First-principles data

formula, space group, functional, width of the clear window above the lowest plasmon [eV], width of the hyperbolic range of photon energy [eV], chroma C*, lightness L*, redness a*, yellowness b*
Sc3O4, Fd-3m, r2SCAN, 3.59, 0.00, 45, 22, 45, -4
CuZr4S8, F-43m, r2SCAN, 0.32, 0.00, 8, 67, 2, 7
LaSm2Th4N7, R-3m, r2SCAN, 0.44, 0.00, 52, 44, 52, 0.0